Simulation summary

formula & symmetry & method & magnetic moment [μB per formula unit] \\
\hline
Sr$_3$NiN$_3$ & Cmcm, No. 63 & hybrid DFT (HSE06) & 0.00 \\
Zn$_3$Zr$_2$O$_7$ & Cmc2$_1$, No. 36 & hybrid DFT (HSE06) & 0.00 \\